Simulation summary

Q: What does r²SCAN+rVV10 give for RbTlSiS3 (space group C2/m)?
A: The phonon cut-off frequency ν_max is 589 cm⁻¹, the highest LO phonon frequency at Γ is 589 cm⁻¹, the mean vibrational frequency is 195 cm⁻¹, the Debye temperature Θ_D based on the mean phonon frequency ⟨ω⟩ is 374 K, the width of the widest forbidden frequency range between phonon bands is 90 cm⁻¹ and the ZPE is 36.3 meV per atom.

Q: What does r²SCAN+rVV10 give for ordered Cd0.6Zn0.4Te0.2Se0.8 (space group Imm2)?
A: The phonon cut-off frequency ν_max is 230 cm⁻¹, the highest LO phonon frequency at Γ is 230 cm⁻¹, the mean vibrational frequency is 130 cm⁻¹, the Debye temperature Θ_D based on the mean phonon frequency ⟨ω⟩ is 249 K, the width of the widest forbidden frequency range between phonon bands is 0 cm⁻¹ and the ZPE is 24.1 meV per atom.

Task: estimate the r²SCAN result for Ga2Se2S (space group Cc).
Answer: phonon cut-off frequency ν_max 367 cm⁻¹, highest LO phonon frequency at Γ 367 cm⁻¹, mean vibrational frequency 181 cm⁻¹, Debye temperature Θ_D based on the mean phonon frequency ⟨ω⟩ 348 K, width of the widest forbidden frequency range between phonon bands 15 cm⁻¹ and ZPE 33.7 meV per atom